DFT results

DFT (r2SCAN) predicts that HfRu3N4 in Pm-3m, no. 221 has a volume per atom of 10.4 Å³ per atom.